HSE06 hybrid DFT predicts that the Mg_Ga–Ge_Ga center in hexagonal GaN (remark: shallow levels aren't counted) has an only stable charge state of 0 e. HSE06 hybrid DFT gives the N_P–Mg_In center in zinc-blende InP in F-43m, #216 (remark: shallow levels aren't counted) an only stable charge state of -1 e.